First-principles data

- glassy 57ZnO–43SnO<sub>2</sub> (mol%): r2SCAN+rVV10 (remark: a learned potential made the glass) volumetric mass density 6.214 g/cm³, Young's modulus (Y) 115.393 GPa, average cation CN 5.012, average bond length d<sub>avg</sub> 2.034 angstrom, formation energy per atom -1.681 eV/atom
- amorphous Ge5Se95: r2SCAN+rVV10 (remark: a learned potential made the glass) density d 4.19 g/cm³
- L12 MnZn<sub>3</sub>: DFT (r2SCAN) ρ<sub>calc</sub> 7.53 g/cm³, decomposition energy ΔE<sub>d</sub> (compound minus competing phases) -17 meV per atom, E<sub>coh</sub> 2.00 eV/atom, DOS(E<sub>F</sub>) 0.37 per eV per atom
- PSe<sub>2</sub> (P2<sub>1</sub>): r2SCAN+rVV10 ρ<sub>calc</sub> 4.15 g/cm³, decomposition energy ΔE<sub>d</sub> (compound minus competing phases) 33 meV per atom, E<sub>coh</sub> 3.01 eV/atom
- TaVWRe (F-43m): DFT (r2SCAN) ρ<sub>calc</sub> 16.30 g/cm³, decomposition energy ΔE<sub>d</sub> (compound minus competing phases) 74 meV per atom, E<sub>coh</sub> 7.28 eV/atom, DOS(E<sub>F</sub>) 0.44 per eV per atom
- glassy Ge<sub>36</sub>Sb<sub>30</sub>Te<sub>34</sub>: r2SCAN+rVV10 (remark: a learned potential made the glass) volumetric mass density 5.639 g/cm³, Young's modulus (Y) 28.588 GPa, average number of nearest neighbors per atom 3.103, average bond length d<sub>avg</sub> 2.715 angstrom, formation energy per atom 0.091 eV/atom
- Ba2CuMo2F14 (C2/c): r2SCAN+U ρ<sub>calc</sub> 4.58 g/cm³
- Ni5PbAs (P4/mmm): DFT (r2SCAN) ρ<sub>calc</sub> 10.32 g/cm³, average nearest-neighbor distance ⟨d<sub>NN</sub>⟩ 2.423 angstrom, lattice parameter a 3.777 angstrom, c 6.495 angstrom, ⟨d⟩ from the Pb site to its 12 NNs 2.673 angstrom
- Sr<sub>3</sub>CuZn<sub>2</sub> (Pnma): DFT (r2SCAN) ρ<sub>calc</sub> 4.10 g/cm³, decomposition energy ΔE<sub>d</sub> (compound minus competing phases) 20 meV per atom, E<sub>coh</sub> 2.18 eV/atom, DOS(E<sub>F</sub>) 0.57 per eV per atom
- NbTeCl<sub>3</sub>OF<sub>4</sub> (Cm): r2SCAN+rVV10 ρ<sub>calc</sub> 3.80 g/cm³, decomposition energy ΔE<sub>d</sub> (compound minus competing phases) 40 meV per atom, E<sub>coh</sub> 4.15 eV/atom
- MgZn4Se5 (P3m1): DFT (r2SCAN) ρ<sub>calc</sub> 4.82 g/cm³, decomposition energy ΔE<sub>d</sub> (compound minus competing phases) 14 meV per atom, E<sub>coh</sub> 2.99 eV/atom
- glassy 66.7SiO<sub>2</sub>–19.3Y<sub>2</sub>O<sub>3</sub>–14La<sub>2</sub>O<sub>3</sub> (mol%): r2SCAN+rVV10 (remark: a learned potential made the glass) volumetric mass density 4.255 g/cm³, Young's modulus (Y) 88.941 GPa, average cation CN 5.440, average bond length d<sub>avg</sub> 2.120 angstrom, formation energy per atom -3.441 eV/atom